Simulation summary

r²SCAN gives Mg$_3$WPt$_{12}$ (P4/mmm) a modulus of rigidity of 93.4 GPa, an elastic modulus of 246 GPa, a Poisson ratio of 0.32, a D$_{calc}$ of 17.7 g/cm³, a bulk modulus (K) of 223 GPa and a universal elastic anisotropy index of 0.39.
r2SCAN+U predicts that ZnMnAsO$_6$ (P$\bar{3}$1c) has a (ρλ)_max (worst transport axis) of 70.0 ×10⁻¹⁶ Ω m² and a transport spin polarization of 100 %.
r²SCAN predicts that Mg$_3$IrSn$_3$ (P6$_3$/mmc) has a V$_{zz}$(Mg) of 1.94 ×10²¹ V/m², a Mg quadrupolar asymmetry parameter η$_Q$ of 0.63, a Mg quadrupolar coupling magnitude of 9.34 MHz, a highest nuclear quadrupole resonance frequency of magnesium of 2.63 MHz, a V$_{zz}$(Sn) of -10.8 ×10²¹ V/m² and a Sn quadrupolar asymmetry parameter η$_Q$ of 0.82.
r2SCAN+rVV10 gives Tl$_3$Sc$_2$PuSe$_6$ (C2/m) an energy separation to the next valence band of the same spin of 0.05 eV.
r²SCAN predicts that Sc$_2$Ni$_2$Rh$_4$P (I4/mmm) has a Bader volume averaged over Sc sites of 10.2 Å³, a Bader volume averaged over Ni sites of 13.0 Å³, a Bader volume averaged over Rh sites of 18.1 Å³ and a Bader volume averaged over P sites of 11.1 Å³.
r2SCAN shifted to the HSE06 gap predicts that WTeO$_6$ (R$\bar{3}$) has a lowest photon energy with direct absorption coefficient α$_{dir}$ ≥ 1 μm⁻¹ of 3.87 eV, a calculated absorption onset energy minus bandgap of 0.48 eV, a lowest photon energy with direct absorption coefficient α$_{dir}$ ≥ 10 μm⁻¹ of 4.17 eV, an α$_{direct}$ at λ = 589 nm of 0.00 per μm and a limiting efficiency of a 0.5-micrometre-thick solar cell based on the direct absorption spectrum of 0.1 %.
r²SCAN gives half-Heusler ErPtSb a vibrational contribution to the free energy at 50 K of 21 meV/atom, a vibrational contribution to the free energy at 100 K of 15 meV/atom, a vibrational contribution to the free energy at 200 K of -10 meV/atom, a vibrational contribution to the free energy at 298 K of -47 meV/atom, a vibrational contribution to the free energy at 600 K of -205 meV/atom and a vibrational contribution to the free energy at 1000 K of -474 meV/atom.
r²SCAN predicts that BiNbNiSe$_3$ (P2$_1$/m) has a Nb 4d orbital occupancy per atom of 4.1, a centre of gravity of the occupied Nb 4d states with respect to the Fermi energy of -3.23 eV, a Se 4p orbital occupancy per atom of 4.4 and a centre of gravity of the occupied Se 4p states with respect to the Fermi energy of -3.67 eV.
r²SCAN gives ZrTi$_2$Pd$_3$GeSi$_2$ (Cm) a formation energy per atom of -0.74 eV per atom.
r2SCAN with HSE06 band edges gives Ni2B on Ga2AsP(001) (remark: this method failed its lab check) a φ$_{Bn}$ of 1.01 eV and a φ$_{Bp}$ of 0.80 eV.
r2SCAN+rVV10 predicts that C$_7$H$_{10}$N$_2$O$_6$ (C2/c) has an electron effective mass m$_e$* at 19° from the (001) normal of 3.2 m₀, an electron m* at 19° relative to the a axis of 10 m₀ and a b-axis electron effective mass of 12 m₀.
HSE06 predicts that interstitial S diffusion in β-gallium(III) oxide (C2/m) (+2 charge state) has an E$_{mig}$ along [0 1 0] of 0.85 eV.
r2SCAN+rVV10 predicts that CuS$_2$Cl (P2$_1$/c) has an E above hull of 0.0 meV/atom, a cohesion energy of 3.29 eV per atom and a D$_{calc}$ of 3.17 g/cm³.
HSE06 gives Ta$_2$WMn (Fm$\bar{3}$m) a Hill-averaged Poisson ratio of 0.320.
r2SCAN shifted to the HSE06 gap predicts that RbPu4O12 (C2/m) has a calculated absorption onset energy minus bandgap of 0.00 eV, a lowest photon energy with direct absorption coefficient α$_{dir}$ ≥ 10 μm⁻¹ of 1.70 eV, an α$_{direct}$ at λ = 589 nm of 4.8 per μm and a limiting efficiency of a 0.5-micrometre-thick solar cell based on the direct absorption spectrum of 30.9 %.
r²SCAN predicts that gallium antimonide (110) contacted by LaPd$_5$ has an interfacial energy σ of -0.53 J/m².